C<sub>4</sub>H<sub>8</sub>N<sub>2</sub>O<sub>2</sub>S (P-1, triclinic) was studied in r²SCAN+rVV10, where its C 2p electron count per atom (filled states) equals 2.9, its centre of gravity of the occupied C 2p states with respect to the top of the valence band equals -5.29 eV, its H 1s electron count per atom (filled states) equals 0.6, its centre of gravity of the occupied H 1s states with respect to the top of the valence band equals -5.53 eV, its O 2p electron count per atom (filled states) equals 4.5 and its centre of gravity of the occupied O 2p states with respect to the top of the valence band equals -3.07 eV.
A neutral gold-on-vanadium antisite in V<sub>6</sub>IrAu (Pm-3, cubic) (vs. pure elements, 32 atoms/cell) was studied in PET-OMAD-S (machine-learned potential), where its defect formation energy equals 1.01 eV.
Mg<sub>12</sub>In<sub>3</sub>Bi (P4/mmm, tetragonal) was studied in r²SCAN, where its compression modulus equals 44 GPa.
Within r²SCAN, Cu2FeSnS4 (I-42m) is found to have a dω/dP of the highest-frequency phonon of 6.4 cm-1/GPa, a γ<sub>i</sub> of the highest-frequency mode of 1.46, a γ<sub>min</sub> for phonon modes with ω ≥ 50 cm-1 of -0.8 and a bulk modulus of elasticity of 76 GPa.
Ag<sub>3</sub>Al (Imm2, orthorhombic) was studied in r²SCAN, where its formation energy from the elements equals -0.04 eV per atom.
Within r²SCAN+U, BaSmCuO<sub>2</sub>(BO<sub>3</sub>) (P4bm, tetragonal) is found to have a Ba 5p electron count per atom (filled states) of 5.9, a centre of gravity of the occupied Ba 5p states with respect to the top of the valence band of -11.37 eV, a Sm 5d electron count per atom (filled states) of 1.2, a centre of gravity of the occupied Sm 5d states with respect to the top of the valence band of -3.39 eV, a Cu 3d electron count per atom (filled states) of 9.2 and a centre of gravity of the occupied Cu 3d states with respect to the top of the valence band of -3.61 eV.
MnSe<sub>3</sub>O<sub>9</sub> (Cc, monoclinic) was studied in r²SCAN+U, where its V<sub>zz</sub>(Mn) equals 2.64 ×10²¹ V/m², its EFG asymmetry parameter η at the Mn site equals 0.38, its magnitude of C<sub>Q</sub>(Mn) equals 21.1 MHz and its highest zero-field quadrupole resonance frequency of the Mn nuclei equals 6.15 MHz.
Within r²SCAN, Fe substituting for Co (site 6 of 6) in Ru3IrCo3 (P3m1) (5.56% Fe) is found to have a lattice parameter a of 2.660 Å, a cell parameter along the c axis of 28.94 Å, an average nearest-neighbor distance at the 12-coordinate dopant site of 2.603 Å and a relative change in volume per atom of 0.286 %.
Within r²SCAN+U+rVV10, Yb<sub>2</sub>Cu<sub>3</sub>(TeO<sub>3</sub>)<sub>4</sub>Cl<sub>4</sub> (P-1, triclinic) is found to have an Yb 5d electron count per atom (filled states) of 1.1, a centre of gravity of the occupied Yb 5d states with respect to the top of the valence band of -3.57 eV, an Yb 4f electron count per atom (filled states) of 13, a centre of gravity of the occupied Yb 4f states with respect to the top of the valence band of -1.49 eV, a Cu 3d electron count per atom (filled states) of 9.2 and a centre of gravity of the occupied Cu 3d states with respect to the top of the valence band of -3.33 eV.
Ba8Bi5Sb (I-4) was studied in r²SCAN+rVV10, where its DOS at E<sub>F</sub> with SOC equals 0.56 per eV per atom.
Within WC, CdTiVO<sub>4</sub> (Cm, monoclinic) (lattice parameters set to MnTiVO<sub>4</sub> values) is found to have a net magnetization of 0.34 μB per atom.
Within r²SCAN + SOC, K<sub>2</sub>ZnPd<sub>2</sub>O<sub>6</sub> (C2/m, monoclinic) is found to have a VB spin splitting of 0.00 meV, a valence-band linear Rashba/Dresselhaus spin-splitting coefficient of 0.00 eV Å, a magnitude of the conduction-band spin splitting of 0.00 meV and a conduction-band spin-splitting coefficient α of 0.00 eV Å.
Within r²SCAN+D3(BJ), Mg<sub>2</sub>Ga<sub>2</sub>O<sub>5</sub> (R3m, rhombohedral) (remark: doubtful) is found to have a reciprocal of the direction-averaged inverse hole effective mass of 2.962 m0.
Hf<sub>2</sub>Rh<sub>2</sub>BiSb (Pm, monoclinic) was studied in r²SCAN, where its average partial charge on hafnium by Bader partitioning equals 1.69 e, its average partial charge on rhodium by Bader partitioning equals -1.39 e, its average partial charge on bismuth by Bader partitioning equals -0.30 e and its average partial charge on antimony by Bader partitioning equals -0.30 e.
SrMg<sub>2</sub>FeH<sub>8</sub> (P-3m1, trigonal) was studied in r²SCAN, where its H c-axis RMS displacement at 298 K equals 0.148 Å and its root-mean-square displacement of hydrogen perpendicular to the c axis at 298 K equals 0.155 Å.
Within r²SCAN+U, Co<sub>2</sub>GeF<sub>8</sub> (P-1, triclinic) is found to have a formation energy from the elements of -2.45 eV per atom.
Within r²SCAN, ScMn<sub>2</sub>Zn<sub>4</sub> (I4/mmm, tetragonal) (remark: not the ground state; doubtful: two programs disagree under PBEsol) is found to have a crystallographic density D<sub>x</sub> of 6.353 g cm⁻³ and a nearest-neighbor distance averaged over all atoms of 2.579 Å.
Within a thermal average over PBEsol's bands (fitted to HSE06's), uzonite (tetraarsenic pentasulfide) is found to have a HSE06 hole conductivity mass m*<sub>cond</sub> of 1.870 m0.
Within r²SCAN, Ca<sub>4</sub>TiSn<sub>3</sub>Si<sub>4</sub>O<sub>20</sub> (P-1, triclinic) (remark: without LO-TO splitting) is found to have a highest optical phonon frequency at Γ of 984 cm-1.
Within HSE06, BaAl<sub>2</sub>Te<sub>4</sub> (Cccm, orthorhombic) is found to have a computed band gap of 2.30 eV.
Within r²SCAN, SrPdGa (P-6m2, hexagonal) is found to have a V/N of 24.6 Å³ per atom.
the Ir<sub>3</sub>Ge<sub>4</sub>(310) surface (C2/m, monoclinic) was studied in r²SCAN, where its surface formation energy equals 1.35 J/m2.
Within r²SCAN+rVV10 with HSE06 band edges, fluorine on the tellurium site in Cd<sub>7</sub>ZnTe<sub>8</sub> (F-43m, cubic) (16e site (0.38, 0.38, 0.38)) is found to have a FWHM at 300 K of the luminescence from electron capture by a centre of charge 0 of 0.39 eV.
The arsenic vacancy in chernovite-(Y) (yttrium arsenate) was studied in r²SCAN with HSE06 band edges (remark: further charges may be stable), where its N<sub>unpaired</sub> (q = -4) equals 1 and its N<sub>unpaired</sub> (q = -5) equals 0.00.